Simulation summary

Q: What does r2SCAN+rVV10 give for Ca2GeSe4 (P21)?
A: The unit cell volume is 361.5 Å³ and the number of atoms in the cell is 14.

Task: estimate the LDA result for AsGeSe (Pnna).
Answer: unit cell volume (24 atoms) 573.6 Å³

Q: What does r²SCAN give for AgLi4Y (F-43m)?
A: The unit cell volume (24 atoms) is 450.5 Å³ and the volume per atom is 18.77 Å³.

Task: estimate the HSE06 result for K2PbCl6 (potassium hexachloroplumbate) (P-3m1).
Answer: unit cell volume 285.7 Å³, number of atoms in the cell 9 and volume per atom 31.74 Å³

Task: estimate the OFR2 result for U2Zr (P6/mmm).
Answer: unit cell volume 60.05 Å³, number of atoms in the cell 3 and volume per atom 20.02 Å³

Q: What does r²SCAN give for CoN3Nd2 (Immm)?
A: The unit cell volume is 167.3 Å³ and the number of formula units Z is 2.

Task: estimate the SCAN result for Al3BN4 (Cm).
Answer: unit cell volume 147.9 Å³ and number of formula units Z 2

Q: What does PET-OMat-S (machine-learned potential) give for Ta3NbS10 (P4mm)?
A: The unit cell volume is 484.9 Å³ and the number of atoms in the cell is 14.

Task: estimate the r²SCAN result for AgGaPt2 (P4/mmm).
Answer: unit cell volume (4 atoms) 61.56 Å³ and volume per atom 15.39 Å³

Task: estimate the r²SCAN result for In3PtY10 (P63/mmc).
Answer: unit cell volume (28 atoms) 820.7 Å³ and volume per atom 29.31 Å³

Task: estimate the rigid-ion Morse (force field) result for Ge3O8Si (P3m1).
Answer: unit cell volume (12 atoms) 237.9 Å³

Task: estimate the r2SCAN+rVV10 result for Mn2ZnAs2 (P-4m2).
Answer: unit cell volume 98.95 Å³, number of formula units Z 1 and volume per atom 19.79 Å³

Task: estimate the PET-OMat-S (machine-learned potential) result for CdTa2 (I4/mmm).
Answer: unit cell volume 114.5 Å³ and number of atoms in the cell 6

Q: What does r²SCAN give for LiY2Br3 (I4/mmm)?
A: The unit cell volume (12 atoms) is 319.1 Å³.

Q: What does r²SCAN give for B2C2Yb (P4/mbm)?
A: The unit cell volume is 101.5 Å³ and the number of formula units Z is 2.

Q: What does r2SCAN+U give for Ca7Mn8O48SbTe8 (P1)?
A: The unit cell volume is 897.1 Å³, the number of formula units Z is 1 and the volume per atom is 12.46 Å³.

Task: estimate the PBE+D3+SOC result for trigonal selenium (remark: doubtful: it relaxed to a cell whose proportions differ from the given one's by over 8%).
Answer: unit cell volume (3 atoms) 74.70 Å³ and volume per atom 24.90 Å³

Q: What does r2SCAN+rVV10 give for Be3HgO4 (Cm)?
A: The unit cell volume is 1528 Å³ and the number of formula units Z is 20.

Q: What does HISS give for BaTa2O6 (barium metatantalate) (Pbam)?
A: The unit cell volume (Z = 2) is 246.6 Å³ and the volume per atom is 13.70 Å³.

Q: What does CHGNet 0.3.0 (machine-learned potential) give for LiNaNb2O6 (R3)?
A: The unit cell volume (hexagonal axes) is 360.6 Å³ and the number of formula units Z is 3.

Task: estimate the PET-OMAD-S (machine-learned potential) result for BGa2InP4 (Pm).
Answer: unit cell volume 150.2 Å³ and number of atoms in the cell 8

Q: What does r2SCAN+U give for CsNiO2 (C2/c)?
A: The unit cell volume is 353.0 Å³ and the number of formula units Z is 4.

Q: What does MACE-MPA-0 (machine-learned potential) give for B2 lead telluride?
A: The unit cell volume is 63.99 Å³ and the number of atoms in the cell is 2.

Task: estimate the r²SCAN result for CuGa4Mn (P42/mmc).
Answer: unit cell volume 187.0 Å³ and number of atoms in the cell 12